When Rb2SiAs2 (No. 72) (absolute temperature 300 K) is calculated with r²SCAN+rVV10, the phonon thermal conductivity is 1.5 W m⁻¹ K⁻¹, the lattice thermal conductivity without isotope scattering is 1.5 W m⁻¹ K⁻¹, the polycrystalline lattice thermal conductivity (100 nm grain size) is 1.2 W m⁻¹ K⁻¹, the lattice thermal diffusivity is 1.2 mm²/s, the isochoric volumetric heat capacity is 1.23 MJ/(m³ K) and the heat-capacity-weighted anharmonic phonon linewidth as a percentage of frequency is 2.6.

When Zr4SnSbN2 (P-6m2) is calculated with r2SCAN, the resistivity–mean free path product along the worst axis is 30.6 ×10⁻¹⁶ Ω m².

We ran r²SCAN+rVV10 on the P63mc aluminum nitride (11-20)/R-3 zinc hexafluorostannate (01-12) interface and found that its interface separation energy is 2.22 J/m², its smallest cross-interface atomic separation is 1.74 angstrom and its dipole potential step across the interface is -2.88 eV.

We ran r2SCAN on ordered AlP0.8As0.2 (No. 119) (P = 1 GPa) and found that its lowest optical-branch frequency at the BZ center (negative for an imaginary mode) is 94.21 cm-1, its average lattice thermal conductivity at 300 K is 55.07 W m⁻¹ K⁻¹, its κ_lat ⊥ c at 300 K is 65.49 W m⁻¹ K⁻¹ and its lattice thermal conductivity (κ_xx + κ_yy + κ_zz)/3 at 300 K with one isotope per element is 55.07 W m⁻¹ K⁻¹.

When YCuNiS4 (No. 69) is calculated with r²SCAN+rVV10 (remark: the magnetic order is undecided), the total magnetic moment per atom is 0.1 μB per atom.

We ran r²SCAN+rVV10 on CdSnAsP (No. 160) (absolute temperature 600 K) and found that its phonon frequency at which cumulative κ_lat reaches 50% of the total is 35 cm-1 and its phonon frequency at which cumulative κ_lat reaches 90% of the total is 82 cm-1.

When Na2Zr(OH)6 (No. 147) is calculated with r²SCAN+rVV10 shifted to the HSE06 gap, the RI at 589 nm (polarization ⊥ c) is 1.63 and the c-axis refractive index at 589 nm is 1.66.

When GaAl2P3 (No. 44) (P = 4 GPa) is calculated with r2SCAN, the lowest optical-branch frequency at the BZ center (negative for an imaginary mode) is 119.4 cm-1, the average lattice thermal conductivity at 300 K is 50.52 W m⁻¹ K⁻¹ and the lattice thermal conductivity (κ_xx + κ_yy + κ_zz)/3 at 300 K with one isotope per element is 51.84 W m⁻¹ K⁻¹.

We ran r²SCAN+rVV10 shifted to the HSE06 gap on NaLi2AsBr6 (No. 146) and found that its long-wavelength refractive index is 2.14, its electronic contribution to the dielectric constant is 4.57, its refractive index n (λ = 589 nm) is 2.26, its static electronic birefringence is 0.011, its optical birefringence at 589 nm is 0.016 and its constringence is 12.

When Ta3CN2 (P-62m) is calculated with r²SCAN+rVV10, the average volume per atom is 11 Å³/atom.

When K3Lu2As3 (No. 11) is calculated with r²SCAN+rVV10, the mean Bader effective charge Q_B of K is 0.78 e, the mean Bader effective charge Q_B of Lu is 1.64 e and the mean Bader effective charge Q_B of As is -1.87 e.

When MgLa2Y (No. 99) is calculated with LDA, the formation energy per atom is 0.0 eV per atom.

We ran r2SCAN on Sc3Fe2Ge7 (No. 65) and found that its Sc 3d electron count per atom (filled states) is 1.9, its occupied Sc 3d band centre relative to E_F is -2.20 eV, its Fe 3d electron count per atom (filled states) is 7.1, its occupied Fe 3d band centre relative to E_F is -2.04 eV, its Ge 4s electron count per atom (filled states) is 1.4 and its occupied Ge 4s band centre relative to E_F is -8.87 eV.

When a (001)-oriented slab of NbV2Ga2 (thickness ≈ 10 Å, indexed as {110} in the underlying tetragonal cell) is calculated with PBEsol, the lattice parameter a is 3.343 angstrom, the length of lattice vector b is 9.010 angstrom, the mean distance to the closest neighbouring atom is 2.554 angstrom and the out-of-plane distance between the outermost atoms is 8.131 angstrom.

We ran r²SCAN+rVV10 on P63/mmc Sr(10-10) on Fm-3m RbBr(100) and found that its smallest cross-interface atomic separation is 3.28 angstrom and its dipole potential step across the interface is 1.30 eV.

We ran r2SCAN on Zr13S24 (No. 2) and found that its K_0 is 40 GPa.